Calculated properties

With r2SCAN with HSE06 band edges, we obtain for an Al-on-Si substitution in Cu<sub>2</sub>MgSiSe<sub>3</sub>S (Cm) (optimal growth conditions for forming the defect) a formation energy at the VBM for charge state 0 of 0.98 eV and a formation energy at the VBM for charge state -1 of 1.12 eV.

Calculations on a Mg substitutional in diamond (C) (optimal growth conditions for forming the defect) with r2SCAN with HSE06 band edges yield a formation energy at the VBM for charge state 0 of 11.28 eV, a formation energy at the VBM for charge state -1 of 13.54 eV and a formation energy at the VBM for charge state -2 of 16.68 eV.

Calculations on a H interstitial defect in Ag<sub>2</sub>BeSiSe<sub>4</sub> (I-4) (optimal growth conditions for forming the defect) with r2SCAN with HSE06 band edges yield a formation energy at the VBM for charge state +1 of 0.67 eV, a formation energy at the VBM for charge state 0 of 2.44 eV and a formation energy at the VBM for charge state -1 of 3.24 eV.

Calculations on interstitial O in Ag<sub>2</sub>GaBO<sub>4</sub> (I-4) (chemical potential limit: equilibrium with host decomposition phases) with r2SCAN with HSE06 band edges (remark: further charges may be stable) yield a formation energy at the VBM for charge state -1 of 3.69 eV and a formation energy at the VBM for charge state -2 of 6.05 eV.

With r2SCAN with HSE06 band edges, we obtain for a P-on-Si substitution in Ba<sub>2</sub>Si<sub>5</sub>N<sub>8</sub> (Pmn2<sub>1</sub>) (2a site, fractional coordinates 0, 0.95, 0.69, growth limit where the defect forms most readily) a formation energy at the VBM for charge state +1 of -2.19 eV, a formation energy at the VBM for charge state 0 of 1.75 eV and a formation energy at the VBM for charge state -1 of 6.13 eV.

With r2SCAN with HSE06 band edges, we obtain for interstitial O in MgCdO2 (Cm) (in the growth that favours it most) a formation energy at the VBM for charge state +1 of 1.69 eV, a formation energy at the VBM for charge state 0 of 2.40 eV, a formation energy at the VBM for charge state -1 of 5.06 eV and a formation energy at the VBM for charge state -2 of 7.87 eV.

With r2SCAN+rVV10 with HSE06 band edges, we obtain for Ge vacancy in Ge4SeS3 (P-1) (site 2i at 0.24 0.86 0.37, in the growth that favours it most) a formation energy at the VBM for charge state +2 of 1.74 eV, a formation energy at the VBM for charge state +1 of 2.32 eV, a formation energy at the VBM for charge state 0 of 1.63 eV, a formation energy at the VBM for charge state -1 of 1.72 eV and a formation energy at the VBM for charge state -2 of 1.89 eV.

With r2SCAN with HSE06 band edges, we obtain for a Ti antisite on the Sr site in Ruddlesden–Popper Sr<sub>3</sub>Ti<sub>2</sub>O<sub>7</sub> (site 4e, (x, y, z) = (0, 0, 0.18), μ limit with the lowest defect E<sub>form</sub>) (remark: further charges may be stable) a formation energy at the VBM for charge state +2 of -5.16 eV and a formation energy at the VBM for charge state +1 of -2.03 eV.

With r2SCAN+rVV10 with HSE06 band edges, we obtain for interstitial Al in Al<sub>4</sub>SnSe<sub>7</sub> (Pc) (optimal growth conditions for forming the defect) (remark: further charges may be stable) a formation energy at the VBM for charge state +3 of -1.75 eV, a formation energy at the VBM for charge state +2 of -0.97 eV, a formation energy at the VBM for charge state +1 of 0.07 eV, a formation energy at the VBM for charge state 0 of 2.76 eV and a formation energy at the VBM for charge state -1 of 5.08 eV.

With r2SCAN with HSE06 band edges, we obtain for Hf on La's site in LaCuHf2N4 (Cmcm) (in equilibrium with the phases into which the crystal would decompose) (remark: further charges may be stable) a formation energy at the VBM for charge state +1 of 1.25 eV and a formation energy at the VBM for charge state 0 of 2.26 eV.

Calculations on Se vacancy in AgCuCdGeSe4 (I-4) (in the growth that favours it most) with r2SCAN+rVV10 with HSE06 band edges (remark: further charges may be stable) yield a formation energy at the VBM for charge state 0 of 1.43 eV, a formation energy at the VBM for charge state -1 of 2.49 eV and a formation energy at the VBM for charge state -2 of 3.78 eV.

With r2SCAN with HSE06 band edges, we obtain for a Ge vacancy in AgGaGeS<sub>4</sub> (I-4) (optimal growth conditions for forming the defect) a formation energy at the VBM for charge state +2 of 0.75 eV, a formation energy at the VBM for charge state +1 of 1.52 eV, a formation energy at the VBM for charge state 0 of 2.10 eV, a formation energy at the VBM for charge state -1 of 4.33 eV, a formation energy at the VBM for charge state -3 of 7.98 eV and a formation energy at the VBM for charge state -4 of 10.60 eV.